First-principles data

compound; symmetry; system; theory; remark; result
carbon (C); #227; Al on a lattice site next to Be on a lattice site; HSE; -; "total magnetic moment in charge state +1 2 Bohr magnetons; total magnetic moment in charge state 0 1 Bohr magnetons; total magnetic moment in charge state -1 0 Bohr magnetons"
4H-silicon carbide; #186; substitutional B impurity at the Si site next to a substitutional Ge impurity at the Si site; HSE; -; "total magnetic moment in charge state 0 1 Bohr magnetons; total magnetic moment in charge state -1 0 Bohr magnetons"
zinc-blende GaAs; F-43m; Ga on As's site next to S on As's site; HSE; -; "total magnetic moment in charge state 0 1 Bohr magnetons; total magnetic moment in charge state -1 0 Bohr magnetons"
gallium nitride (GaN); -; Ga monovacancy next to interstitial H; HSE; another spin is within 0.1 eV; "total magnetic moment in charge state +1 1 Bohr magnetons; total magnetic moment in charge state 0 2 Bohr magnetons"